DFT results

r2SCAN+rVV10, harmonic predicts that ZnAl2GeN4 in I-42m, No. 121 (element: Ge) has a one-dimensional root-mean-square displacement of germanium at 298 K from dispersion-corrected r2SCAN of 0.053 Å.